Within DFT (r2SCAN), Co17 Sc2 in R-3m, no. 166 is found to have a distance to the convex hull of 14 meV atom⁻¹, a cohesive energy Ec of 4.73 eV/atom, a density of states at the Fermi level of 0.84 per eV per atom, an unrenormalised electronic heat capacity coefficient of 37.6 mJ/(mol K²) and a D_calc of 7.91 g/cc.

Within DFT (r2SCAN), Ca2Ni3Rh in R-3m is found to have a distance to the convex hull of 0.0 meV atom⁻¹, a cohesive energy Ec of 4.17 eV/atom, a density of states at the Fermi level of 0.53 per eV per atom, an unrenormalised electronic heat capacity coefficient of 7.44 mJ/(mol K²) and a D_calc of 6.36 g/cc.

Sc2NiAg in P4/mmm was studied in DFT (r2SCAN), where its distance to the convex hull equals 2 meV atom⁻¹, its cohesive energy Ec equals 4.26 eV/atom, its density of states at the Fermi level equals 0.72 per eV per atom, its unrenormalised electronic heat capacity coefficient equals 6.80 mJ/(mol K²) and its D_calc equals 6.01 g/cc.

Within DFT (r2SCAN), Fe1 Ni14 Sb1 in P4/mmm, no. 123 is found to have a distance to the convex hull of 51 meV atom⁻¹, a cohesive energy Ec of 4.54 eV/atom, a density of states at the Fermi level of 1.21 per eV per atom, an unrenormalised electronic heat capacity coefficient of 45.6 mJ/(mol K²), a D_calc of 9.31 g/cc and a SOC-corrected formation energy of -0.014 eV/atom.

Within DFT (r2SCAN), Al1 Y2 Zn2 in Immm, no. 71 is found to have a distance to the convex hull of 34 meV atom⁻¹, a cohesive energy Ec of 3.39 eV/atom, a density of states at the Fermi level of 0.77 per eV per atom, an unrenormalised electronic heat capacity coefficient of 9.00 mJ/(mol K²) and a D_calc of 5.21 g/cc.

Within DFT (r2SCAN), Ni8GeP2 in Immm is found to have a distance to the convex hull of 68 meV atom⁻¹, a cohesive energy Ec of 4.69 eV/atom, a density of states at the Fermi level of 0.60 per eV per atom, an unrenormalised electronic heat capacity coefficient of 15.7 mJ/(mol K²) and a D_calc of 8.35 g/cc.

As4 Fe4 Na1 Sr1 in Cmmm, no. 65 was studied in DFT (r2SCAN), where its distance to the convex hull equals 1 meV atom⁻¹, its cohesive energy Ec equals 3.77 eV/atom, its density of states at the Fermi level equals 0.45 per eV per atom, its unrenormalised electronic heat capacity coefficient equals 10.6 mJ/(mol K²) and its D_calc equals 5.36 g/cc.

Fe1 Mo1 Ni1 in C2/m, no. 12 was studied in DFT (r2SCAN), where its distance to the convex hull equals 188 meV atom⁻¹, its cohesive energy Ec equals 4.86 eV/atom, its density of states at the Fermi level equals 0.71 per eV per atom, its unrenormalised electronic heat capacity coefficient equals 5.04 mJ/(mol K²) and its D_calc equals 9.32 g/cc.

Within DFT (r2SCAN), Fe4 Ni3 Pd1 in Pmma, no. 51 is found to have a distance to the convex hull of 47 meV atom⁻¹, a cohesive energy Ec of 4.65 eV/atom, a density of states at the Fermi level of 0.60 per eV per atom, an unrenormalised electronic heat capacity coefficient of 11.36 mJ/(mol K²) and a D_calc of 8.86 g/cc.

Within DFT (r2SCAN), Al1 Nb5 W4 in P4/mmm, no. 123 is found to have a distance to the convex hull of 62 meV atom⁻¹, a cohesive energy Ec of 6.85 eV/atom, a density of states at the Fermi level of 0.43 per eV per atom, an unrenormalised electronic heat capacity coefficient of 10.1 mJ/(mol K²), a D_calc of 12.1 g/cc and a SOC-corrected formation energy of -0.073 eV/atom.

Within DFT (r2SCAN), Cr1 Ni4 Zn3 in P4/mmm, no. 123 is found to have a distance to the convex hull of 13 meV atom⁻¹, a cohesive energy Ec of 3.49 eV/atom, a density of states at the Fermi level of 0.55 per eV per atom, an unrenormalised electronic heat capacity coefficient of 10.40 mJ/(mol K²) and a D_calc of 8.63 g/cc.

Ca1 Pt2 Sn2 in P21/m, no. 11 was studied in DFT (r2SCAN), where its distance to the convex hull equals 35 meV atom⁻¹, its cohesive energy Ec equals 4.80 eV/atom, its density of states at the Fermi level equals 0.39 per eV per atom, its unrenormalised electronic heat capacity coefficient equals 4.60 mJ/(mol K²), its D_calc equals 9.87 g/cc and its SOC-corrected formation energy equals -0.780 eV/atom.

Within DFT (r2SCAN), Nd12Re5C15 in P-62m (remark: 4f levels left out) is found to have a distance to the convex hull of 0.0 meV atom⁻¹, a density of states at the Fermi level of 0.21 per eV per atom, an unrenormalised electronic heat capacity coefficient of 15.4 mJ/(mol K²), a D_calc of 8.41 g/cc and a SOC-corrected formation energy of -0.391 eV/atom.

Ru1 Sc3 Zn8 in P3m1, no. 156 was studied in DFT (r2SCAN), where its distance to the convex hull equals 29 meV atom⁻¹, its cohesive energy Ec equals 2.88 eV/atom, its density of states at the Fermi level equals 0.55 per eV per atom, its unrenormalised electronic heat capacity coefficient equals 15.5 mJ/(mol K²) and its D_calc equals 6.77 g/cc.

Within DFT (r2SCAN), Co2 Sc2 Zn1 in C2/c, no. 15 is found to have a distance to the convex hull of 108 meV atom⁻¹, a cohesive energy Ec of 4.02 eV/atom, a density of states at the Fermi level of 0.54 per eV per atom, an unrenormalised electronic heat capacity coefficient of 6.30 mJ/(mol K²) and a D_calc of 5.78 g/cc.

Within DFT (r2SCAN), Au1 Ga1 Mg2 in P21/m, no. 11 is found to have a distance to the convex hull of 6 meV atom⁻¹, a cohesive energy Ec of 2.82 eV/atom, a density of states at the Fermi level of 0.34 per eV per atom, an unrenormalised electronic heat capacity coefficient of 3.16 mJ/(mol K²), a D_calc of 7.06 g/cc and a SOC-corrected formation energy of -0.414 eV/atom.